Ba4Ni3O9 (space group Imm2) by r2SCAN+U => volume of the unit cell 455.7 Å³, number of atoms in the cell 32
K3SbO4 (space group P2/c) by MACE-MPA-0+D3(BJ) (machine-learned potential) => volume of the unit cell 261.4 Å³, number of formula units Z 2
KNaPdH4 (space group I-4m2) by PBEsol => volume of the unit cell (Z = 2) 219.2 Å³
Na3Ca2Ru2Si2 (space group I4/mmm) by r2SCAN => volume of the unit cell (Z = 2) 470.7 Å³
KNa2 (space group P-3m1) by r2SCAN => volume of the unit cell (Z = 1) 146.7 Å³
Ni5Al3 (space group Cmmm) by r2SCAN => volume of the unit cell 181.4 Å³, number of atoms in the cell 16
RbAgC2 (space group P42/mmc) by r2SCAN => volume of the unit cell 215.5 Å³, number of atoms in the cell 8
Nb3Mn5Co3Al (space group P3m1) by HSEsol => volume of the unit cell (12 atoms) 143.2 Å³
HfPtSe3Te (space group Pm) by r2SCAN+rVV10 => volume of the unit cell (12 atoms) 298.9 Å³
KAgV2O6 (space group C2/c) by r2SCAN => volume of the unit cell (Z = 4) 601.2 Å³
Si4C3Ge (space group P3m1) by LDA => volume of the unit cell 100.0 Å³, number of formula units Z 1, volume per atom 12.50 Å³
Pt3AgO (space group Pm) by r2SCAN => volume of the unit cell 1176 Å³, number of atoms in the cell 80
Co2Pt2CuAl (space group P4mm) by r2SCAN => volume of the unit cell 77.71 Å³, number of atoms in the cell 6
DyScTe2 (space group R-3m) by PBEsol => volume of the unit cell (hexagonal axes) 320.0 Å³, number of atoms in the cell 12, volume per atom 26.67 Å³
Cd7S4TeSe2 (space group Cm) by r2SCAN => volume of the unit cell 772.5 Å³, number of formula units Z 2
YIn2AlN4 (space group Pmm2) by PET-OMAD-S (machine-learned potential) => volume of the unit cell 116.6 Å³, number of atoms in the cell 8, volume per atom 14.58 Å³
HfAl4C4 (space group P-3m1) by r2SCAN => volume of the unit cell (9 atoms) 104.9 Å³, volume per atom 11.65 Å³
Ru4NiPt3P4 (space group P-43m) by r2SCAN+rVV10 => volume of the unit cell 168.2 Å³, number of formula units Z 1, volume per atom 14.01 Å³
H2Si2O3 (space group R-3) by r2SCAN+rVV10 => volume of the unit cell (hexagonal axes) 1015 Å³, number of formula units Z 12
Bi2TeO6 (space group Cmce) by PET-OMat-S (machine-learned potential) => volume of the unit cell (Z = 4) 501.5 Å³, volume per atom 13.93 Å³
YScF6 (space group Fm-3m) by SevenNet-0 (machine-learned potential) => volume of the unit cell (Z = 4) 608.1 Å³, volume per atom 19.00 Å³
ScNbSn (space group P4/nmm) by HSE06 => volume of the unit cell 129.0 Å³, number of atoms in the cell 6
CuO (space group P42/mmc) by PBE+U => volume of the unit cell 43.70 Å³, number of atoms in the cell 4, volume per atom 10.92 Å³
La2ZnGe2 (space group C2/m) by r2SCAN => volume of the unit cell (20 atoms) 497.8 Å³